With PBE, we obtain for Ga5Sb4As (I-4) a unit cell volume of 573.1 Å³ and a number of formula units Z of 2.
Calculations on orthorhombic CoPt₂Cu (Pmmm, No. 47) with MACE-MPA-0 (machine-learned potential) yield a unit cell volume of 54.81 Å³ and a number of atoms in the cell of 4.
Calculations on trigonal MgCd₂S₂Te (P3m1, No. 156) with r2SCAN yield a unit cell volume (6 atoms) of 165.9 Å³.
Calculations on CdI2-type SiS2 (P-3m1) with LDA yield a unit cell volume of 52.57 Å³ and a number of formula units Z of 1.
With rVV10, we obtain for trigonal TiW₂Se₄Te₂ (P3m1, No. 156) a unit cell volume (9 atoms) of 214.6 Å³.
With r2SCAN, we obtain for monoclinic MgScAlHfN₄ (P2/m, No. 10) a unit cell volume (8 atoms) of 83.45 Å³ and a volume per atom of 10.43 Å³.
Calculations on orthorhombic NaMgHBr₂ (Pmmm, No. 47) with PBEsol yield a unit cell volume of 103.9 Å³ and a number of atoms in the cell of 5.
Calculations on tetragonal SrPdAuIn₂ (P4/nmm, No. 129) with r2SCAN yield a unit cell volume of 242.6 Å³, a number of atoms in the cell of 10 and a volume per atom of 24.26 Å³.
Calculations on C16 Zr2Ni (I4/mcm) with r2SCAN yield a unit cell volume (12 atoms) of 219.7 Å³.
With PBE, we obtain for orthorhombic Ca₃Mn₂Ga₂ (Pbcm, No. 57) a unit cell volume of 666.7 Å³, a number of formula units Z of 4 and a volume per atom of 23.81 Å³.
With PBEsol, we obtain for tetragonal Fe₃Pt (P4/mmm, No. 123) a unit cell volume of 50.06 Å³ and a number of atoms in the cell of 4.
With MACE-MPA-0 (machine-learned potential), we obtain for Zr2SiC (P63/mmc) a unit cell volume (8 atoms) of 129.5 Å³.